[r2SCAN+rVV10] BaGeTe2 (C2/c): convex hull distance ΔE_hull = 141 meV per atom, cohesive energy of the solid = 3.81 eV atom⁻¹, density ρ = 5.08 g/cm^3, formation energy E_f calculated with spin–orbit coupling (SOC) = -0.976 eV atom⁻¹
[r2SCAN+U] CaMnSiO4(OH) (P212121): convex hull distance ΔE_hull = 0.0 meV per atom, density ρ = 3.67 g/cm^3 [experiment: density = 3.68 g/cm³ (mozartite, calculated from unit cell, X-ray density)]
[r2SCAN meta-GGA] Ba2NdNbO6 (Fm-3m) (remark: 4f levels left out): convex hull distance ΔE_hull = 17 meV per atom, density ρ = 6.28 g/cm^3 [experiment: density = 6.534 g/cm³]
[r2SCAN+U] TlHg2UF6 (Fm-3m): convex hull distance ΔE_hull = 86 meV per atom, density ρ = 6.70 g/cm^3
[r2SCAN meta-GGA] La4As2O3S6 (Iba2): convex hull distance ΔE_hull = 0.0 meV per atom, cohesive energy of the solid = 5.43 eV atom⁻¹, density ρ = 4.58 g/cm^3
[r2SCAN+rVV10] C16H8Fe3N2O8S2 (P-1): convex hull distance ΔE_hull = 297 meV per atom, cohesive energy of the solid = 5.39 eV atom⁻¹, density ρ = 2.00 g/cm^3
[r2SCAN meta-GGA] RbNi2Se3 (R-3m): convex hull distance ΔE_hull = 2 meV per atom, cohesive energy of the solid = 3.59 eV atom⁻¹, density ρ = 5.03 g/cm^3
[r2SCAN+rVV10] C5H13NO (P21/c): convex hull distance ΔE_hull = 62 meV per atom, cohesive energy of the solid = 4.13 eV atom⁻¹, density ρ = 1.16 g/cm^3